{"compound": "tetragonal CaMgGa₂Al", "space_group": "I4̄m2", "method": "r2SCAN", "unit cell volume (Z = 2) [Å³]": 208.5, "volume per atom [Å³]": 20.85}
{"compound": "orthorhombic Ba₃Sr₂Pt", "space_group": "Immm", "method": "r2SCAN", "unit cell volume (12 atoms) [Å³]": 639.2, "volume per atom [Å³]": 53.27}
{"compound": "orthorhombic Cs₂Ni₃S₄", "space_group": "Fmmm", "method": "r2SCAN", "unit cell volume [Å³]": 883.8, "number of formula units Z": 4, "volume per atom [Å³]": 24.55}
{"compound": "hexagonal CsIrS₂", "space_group": "P6₃/mmc", "method": "PET-OMAD-S (machine-learned potential)", "unit cell volume (Z = 2) [Å³]": 172.3}
{"compound": "gamma-GeSi₂N₄", "method": "GFN1-xTB (tight binding)", "unit cell volume [Å³]": 530.0, "number of formula units Z": 8}
{"compound": "hcp cobalt metal", "space_group": "P6₃/mmc", "method": "MEAM (force field)", "unit cell volume [Å³]": 22.10, "number of atoms in the cell": 2}
{"compound": "orthorhombic TaIr", "space_group": "Pmma", "method": "r2SCAN", "unit cell volume [Å³]": 190.2, "number of atoms in the cell": 12}
{"compound": "monoclinic Ag₁₄As", "space_group": "C2/m", "method": "r2SCAN", "unit cell volume (60 atoms) [Å³]": 1047}
{"compound": "Ca2VIr3", "space_group": "P63/mmc", "method": "PET-OMAD-S (machine-learned potential)", "unit cell volume [Å³]": 206.1, "number of atoms in the cell": 12, "volume per atom [Å³]": 17.18}
{"compound": "Al2Ir", "space_group": "Pmmm", "method": "PBEsol", "unit cell volume (6 atoms) [Å³]": 84.70}
{"compound": "trigonal GST-225", "method": "vdW-DF3-opt2", "unit cell volume (Z = 1) [Å³]": 271.7}
{"compound": "tetragonal zinc(II) oxide", "space_group": "P4₂/mnm", "method": "SevenNet-l3i5 (machine-learned potential)", "unit cell volume (Z = 4) [Å³]": 104.0}
{"compound": "tetragonal V₂Cu₅Pd", "space_group": "P4̄m2", "method": "SevenNet-l3i5 (machine-learned potential)", "unit cell volume (8 atoms) [Å³]": 103.2}
{"compound": "monoclinic Na₂AlBS₄", "space_group": "P2/c", "method": "r²SCAN+rVV10", "unit cell volume [Å³]": 1217, "number of atoms in the cell": 64}
{"compound": "tetragonal ZrNiGa₅", "space_group": "P4/mmm", "method": "r2SCAN", "unit cell volume (7 atoms) [Å³]": 112.5}
{"compound": "ZrO2", "space_group": "P42/nmc", "method": "rigid-ion Morse (force field)", "remark": "doubtful", "unit cell volume [Å³]": 66.04, "number of atoms in the cell": 6, "volume per atom [Å³]": 11.01}
{"compound": "trigonal Pb₃CGe₂", "space_group": "P3m1", "method": "LDA", "unit cell volume (6 atoms) [Å³]": 156.2, "volume per atom [Å³]": 26.04}
{"compound": "trigonal Sn₂GePb", "space_group": "P3m1", "method": "r2SCAN", "unit cell volume (Z = 1) [Å³]": 134.4, "volume per atom [Å³]": 33.60}
{"compound": "orthorhombic HfTa₂Nb₂C₅", "space_group": "Imm2", "method": "PW91", "unit cell volume (Z = 2) [Å³]": 230.6}
{"compound": "monoclinic Ta₄WSe₁₀", "space_group": "Cm", "method": "r²SCAN+rVV10", "unit cell volume [Å³]": 656.7, "number of atoms in the cell": 30}
{"compound": "rhombohedral ordered CdSe₀.₅Te₀.₅", "space_group": "R3̄m", "method": "PET-MAD-S 1.6 (machine-learned potential)", "unit cell volume (hexagonal axes, 12 atoms) [Å³]": 306.4}
{"compound": "triclinic BaAu₆Al₄", "space_group": "P1", "method": "r2SCAN", "unit cell volume [Å³]": 225.1, "number of formula units Z": 1}
{"compound": "triclinic FrRuCl₂F₄", "space_group": "P1̄", "method": "r2SCAN", "remark": "not the ground state", "unit cell volume (Z = 1) [Å³]": 180.4}
{"compound": "orthorhombic ZrMnB₄", "space_group": "Pbam", "method": "r2SCAN", "unit cell volume [Å³]": 214.6, "number of atoms in the cell": 24}
{"compound": "cubic vanadium difluoride", "space_group": "Pa3̄", "method": "r2SCAN", "unit cell volume (Z = 4) [Å³]": 134.9}
{"compound": "rhombohedral GaCrO₃", "space_group": "R3c", "method": "r2SCAN", "unit cell volume (hexagonal axes, 30 atoms) [Å³]": 291.0}
{"compound": "InBr", "space_group": "Cmcm", "method": "rev-vdW-DF2", "unit cell volume [Å³]": 257.6, "number of formula units Z": 4, "volume per atom [Å³]": 32.20}
{"compound": "rhombohedral NaWSbO₆", "space_group": "R3", "method": "r2SCAN", "unit cell volume (hexagonal axes, Z = 3) [Å³]": 329.9}
{"compound": "orthorhombic Ca₂SnS₄", "space_group": "Pnma", "method": "r²SCAN+rVV10", "unit cell volume (Z = 4) [Å³]": 739.5, "volume per atom [Å³]": 26.41}
{"compound": "orthorhombic TaTiSi₂", "space_group": "Pmc2₁", "method": "PBEsol", "unit cell volume [Å³]": 117.8, "number of formula units Z": 2}
{"compound": "hexagonal RbHgCl₃", "space_group": "P6₃/mmc", "method": "r2SCAN", "unit cell volume [Å³]": 300.0, "number of atoms in the cell": 10}
{"compound": "orthorhombic Ca₃SeSi₂C", "space_group": "Cmmm", "method": "PBEsol", "unit cell volume (Z = 2) [Å³]": 371.4, "volume per atom [Å³]": 26.53}